First-principles data

The (011) surface of HfZrO (P21/c) was studied in r2SCAN, where its adsorption energy of whole NH3 in r2SCAN equals -1.13 eV.
The (010) surface plane of Ni1 P3 Si2 (No. 44) was studied in r2SCAN, where its adsorption energy of whole NH3 in r2SCAN equals -1.16 eV.